First-principles data

SrSn3 [R-3m], dilute Al solute | r2SCAN (remark: it replaces Sn) | E_sol at the solubility limit: 0.51 eV | misfit volume ΔV: -7.3 Å³ per solute atom
orthorhombic YNiGa₂ [Cmcm], dilute V impurity | r2SCAN (remark: it replaces Ga) | E_sol at the solubility limit: 0.80 eV | misfit volume ΔV: 1.9 Å³ per solute atom | magnetic moment of the solute atom: 1.8 μB
D03 Ta₃W [Fm-3m], dilute Mn impurity | r2SCAN (remark: it replaces Ta) | E_sol at the solubility limit: 0.43 eV | misfit volume ΔV: -4.2 Å³ per solute atom | magnetic moment of the solute atom: 3.1 μB